Calculations on ScSbCo2O6 [R3, rhombohedral] with HISS (remark: not the ground state) yield a net magnetization of 0.6 μB per atom.
Calculations on dichlorodifluoromethane [Fdd2, orthorhombic] with r2SCAN+rVV10 yield a convex hull distance ΔE_hull of 29 meV per atom, a cohesive energy per atom of 3.57 eV atom⁻¹ and a mass density of 2.14 g/cm3.
With r2SCAN with HSE06 band edges, we obtain for Ba on K's site in KH [Fm-3m] (in equilibrium with the phases into which the crystal would decompose) (remark: further charges may be stable) a ΔH_f (E_F = E_VBM + E_g/2) of -0.21 eV.
Calculations on the (0001) CrTa3S6 surface [P6322, hexagonal] with DFT (r2SCAN) yield an adsorption energy of intact NH3 (r²SCAN) of -1.42 eV.
Calculations on SnSe [R3m] with hybrid DFT (HSE06) yield a theoretical smallest valence-to-conduction band separation at the same k-point of 0.19 eV. In experiments on SnSe (Pnma), the smallest direct gap is 1.3 eV (bulk).
Calculations on Ba3BiO [Pm-3m] (+1% biaxial strain in the (111) plane) with MN12-SX yield an electronic density of states near the Fermi level (within about 0.2 eV) of 0.535 states/eV per atom.
Calculations on Zn(NH3)CO3 [Pna21, orthorhombic] with r2SCAN+rVV10 yield a centroid of the Zn-projected phonon DOS of 175 cm⁻¹, a centroid of the C-projected phonon DOS of 1012 cm⁻¹, a centroid of the O-projected phonon DOS of 514 cm⁻¹, a centroid of the N-projected phonon DOS of 578 cm⁻¹ and a centroid of the H-projected phonon DOS of 1732 cm⁻¹.
With hybrid DFT (HSE06), we obtain for Ti3Au [P4/mmm, tetragonal] ((001) plane strained biaxially by +2%) (remark: without LO-TO splitting) an ω_max(Γ) of 267 cm⁻¹.
With DFT (r2SCAN), we obtain for the (110) MnCoSb surface [Fm-3m, cubic] (MnCoSb-terminated, with MnCoSb beneath) a work function Φ of 4.4 eV.
Calculations on RbKAs2P [Fmmm, orthorhombic] with r2SCAN+rVV10 yield an average electron effective mass of 0.53 mₑ.
With r2SCAN+rVV10, we obtain for zero-dimensional perovskite Cs4SnBr6 (remark: without LO-TO splitting) an ω_max(Γ) of 123 cm⁻¹.
With r2SCAN+rVV10, we obtain for Tm2Hg [Pnma, orthorhombic] a mass density of 11.67 g/cm3 and a N(E_F) of 0.22 per eV per atom.
Calculations on MnAu7 [I4/mmm, tetragonal] with DFT-PBEsol yield an electronic density of states near the Fermi level (within about 0.4 eV) of 0.396 states/eV per atom, a largest normal-mode wavenumber at the simulation cell's Brillouin-zone center of 161.8 cm⁻¹ and a largest single-site spin moment (m_max) of 4.216 μ_B.
Calculations on Nb(AsF6)F4 [P-1, triclinic] with r2SCAN+rVV10 yield a compression modulus of 15 GPa.
Calculations on Lu2RhIr [Fm-3m] with DFT (LDA) yield a net magnetization of 0.0 μB per atom.
With DFT (r2SCAN), we obtain for Co21Ga2B6 [Fm-3m, cubic] a net magnetization of 0.9 μB per atom.